DFT results

Fe3 Pt1 (Pmmm, no. 47) / r2SCAN meta-GGA / DOS at the Fermi level: 0.54 per eV per atom